First-principles data

Calculations on PtSi2 in No. 58 with r²SCAN yield a vibrational Helmholtz free energy at 50 K of 44 meV per atom, a vibrational Helmholtz free energy at 100 K of 42 meV per atom, a vibrational Helmholtz free energy at 200 K of 28 meV per atom, a vibrational Helmholtz free energy at 298 K of 5 meV per atom, a vibrational Helmholtz free energy at 600 K of -106 meV per atom and a vibrational Helmholtz free energy at 1000 K of -312 meV per atom.

Calculations on Zr15GeO32 in No. 121 with r²SCAN yield a shear modulus G of 39 GPa and an elastic modulus of 107 GPa.

Calculations on Al20Ti2Y in No. 227 with r²SCAN yield an imaginary part of the dielectric constant due to interband transitions at 3 eV of 17 and an imaginary part of the dielectric constant due to interband transitions at 5 eV of 7.3.

Calculations on CoLaGeSi2 in No. 107 with r²SCAN yield an electric field gradient V_zz at La of 1.20 ×10²¹ V/m², a (V_xx − V_yy)/V_zz at the La site of 0.00, a size of the La NMR quadrupolar coupling C_Q of 5.97 MHz, a highest pure quadrupole resonance frequency of lanthanum of 1.28 MHz, an electric field gradient V_zz at Co of -1.85 ×10²¹ V/m² and a (V_xx − V_yy)/V_zz at the Co site of 0.00.

Calculations on Y6TeSe2S3 in C2/m with HSE yield a theoretical fundamental gap including spin–orbit effects of 0.00 eV.

Calculations on AlGdO3 perovskite in No. 62 with r²SCAN yield a 44 component of the elastic stiffness tensor in Voigt notation of 147 GPa, a 55 component of the elastic stiffness tensor in Voigt notation of 103 GPa and a 66 component of the elastic stiffness tensor in Voigt notation of 160 GPa.

Calculations on ZnCuPt2 in No. 225 with PET-MAD-S 1.6 (machine-learned potential) yield an E_form of -0.42 eV atom⁻¹.

Calculations on Ni on Mg's site in MgCd4S5 in I-4 (in the growth that favours it most) with r2SCAN+rVV10 with HSE06 band edges yield an E_form at the VBM (q = +2) of 0.60 eV, an E_form at the VBM (q = +1) of -0.10 eV, an E_form at the VBM (q = 0) of 0.52 eV, an E_form at the VBM (q = -1) of 2.95 eV and an E_form at the VBM (q = -2) of 6.50 eV.

With r²SCAN, we obtain for AuV7 in No. 139 a volume-normalised absorption cross-section of a small spherical particle in water over 400–700 nm of 11 μm²/μm³ and a volume-normalised absorption cross-section of a small spherical particle in water over 700–1350 nm of 3.4 μm²/μm³.

Calculations on Sr3Au2Al4 in C2/m with r²SCAN yield an ε_1 at 633 nm of -6.0 and an ε_2 at 633 nm of 15.

Calculations on amorphous Hf0.5Ta0.5O2.25 with r2SCAN+rVV10 (remark: a learned potential made the glass) yield a density of 8.71 g/cm3.

Calculations on Nb3In6Si in P-6m2 with r²SCAN yield a magnetic moment of 0.00 μB per atom.

Calculations on the (010) surface of KCNSe in Pbcm (10.0 Å film) with r²SCAN yield a conduction band minimum below the vacuum level of 1.58 eV.

Calculations on FeKHBP2O9 in No. 2 with r2SCAN+U yield a bulk-to-shear modulus ratio of 1.72, a longitudinal elastic wave velocity (v_l) of 6.32 km s⁻¹, a speed of sound (transverse waves) of 3.61 km s⁻¹, a Debye sound velocity v_D of 4.02 km s⁻¹, a Θ_D of 531 K and a glass limit of κ_lat of 1.5 W/(m·K).

With r²SCAN, we obtain for MoVLiO6 in No. 8 a m_e* along b of 2.4 m_0 and an electron effective mass at 10° from the a axis of 8.7 m_0.

With r2SCAN+U and HSE06, we obtain for bastnäsite (CeCO3F) a high-frequency dielectric constant of 3.09, an ionic dielectric constant of 8.97, a refractive index of 1.76, a linear birefringence of 0.100, a sub-bandgap reflectance of 0.076 and an electronic polarizability of 7.01 Å³ per formula unit. Measurements on it find a refractive index of 1.717 (bastnaesite).